First-principles data

r2SCAN predicts that BaB4N5H (No. 62) has a cell volume V (44 atoms) of 571.1 Å³ and a volume per atom of 12.98 Å³.
PBEsol gives DyCo2Si2 (No. 139) a volume of the conventional unit cell (10 atoms) of 141.2 Å³.
PET-OMat-S (machine-learned potential) gives V2Mo (No. 69) a unit cell volume of 170.7 Å³ and a number of atoms in the cell of 12.
r2SCAN predicts that aluminum selenide (Al2Se3) (No. 9) has a cell volume of 504.8 Å³, a number of formula units Z of 4 and a volume per atom of 25.24 Å³.
PBE gives Mg2PtCuIn2 (No. 5) a volume of the unit cell of 233.3 Å³ and a number of atoms in the cell of 12.
rVV10 predicts that WMo2S4Te2 (No. 8) has a cell volume (18 atoms) of 381.8 Å³.
r2SCAN+D3(BJ) gives Ga3BP4 (No. 38) a unit cell volume (16 atoms) of 288.3 Å³.
r2SCAN+rVV10 gives RbAlTi2O6 (No. 12) a unit-cell volume (Z = 4) of 526.8 Å³.
PET-MAD-S 1.6 (machine-learned potential) gives Y2AlN3 (P-3m1) a unit cell volume (6 atoms) of 75.09 Å³.
LAK gives ordered TiGe0.5Si1.5 (No. 21) a cell volume V (24 atoms) of 351.3 Å³.
LDA gives Ag2In2Si (No. 8) a conventional cell volume of 192.1 Å³ and a number of atoms in the cell of 10.
CHGNet 0.3.0 (machine-learned potential) gives BaSiO3 (R-3m) a unit cell volume (hexagonal axes) of 551.3 Å³ and a number of atoms in the cell of 45.